Computed values

PBEsol run on ScCdNi4 in F-43m finished: volume of the unit cell = 311.5 Å³, number of atoms in the cell = 24
PBEsol run on Na2WO4 in R-3 finished: volume of the unit cell (hexagonal axes, 126 atoms) = 2330 Å³
PET-MAD-S 1.6 (machine-learned potential) run on CSi6Sn in I2_12_12_1 finished: volume of the unit cell = 587.9 Å³, number of atoms in the cell = 32
r2SCAN+D4 run on GaGeSe in P6_3mc finished: volume of the unit cell (12 atoms) = 289.8 Å³, volume per atom = 24.15 Å³
OFR2 run on TiV5 in P-3m1 finished: volume of the unit cell = 82.02 Å³, number of formula units Z = 1, volume per atom = 13.67 Å³
PBEsol+U run on MgBeZn2Te4 in P3m1 finished: volume of the unit cell (Z = 1) = 220.7 Å³, volume per atom = 27.58 Å³
PBEsol run on Cd2MgO2S2Zn in Pm finished: volume of the unit cell = 141.9 Å³, number of atoms in the cell = 8
r2SCAN run on BLuO4Sr in Pnma finished: volume of the unit cell (28 atoms) = 371.8 Å³
PBEsol+U run on SSeZn2 in P-4m2 finished: volume of the unit cell (4 atoms) = 81.17 Å³
PBEsol run on As4Ga5Sb in I-4 finished: volume of the unit cell = 474.7 Å³, number of formula units Z = 2
r2SCAN+U run on Cu7LaO12 in Im-3 finished: volume of the unit cell (40 atoms) = 389.2 Å³, volume per atom = 9.730 Å³
PBEsol run on AsH2Rb in Pc finished: volume of the unit cell = 159.6 Å³, number of formula units Z = 2, volume per atom = 19.95 Å³
LDA run on PtTe3Y4 in Cmmm finished: volume of the unit cell (Z = 2) = 428.1 Å³
Hartree-Fock run on Ga2In5P3Sb4 in R3m finished: volume of the unit cell (hexagonal axes, 42 atoms) = 1281 Å³, volume per atom = 30.49 Å³
r2SCAN run on As3In5S3 in Pmm2 finished: volume of the unit cell = 314.9 Å³, number of formula units Z = 1
WC run on Ga2KNaO4 in P1 finished: volume of the unit cell = 275.6 Å³, number of formula units Z = 3, volume per atom = 11.48 Å³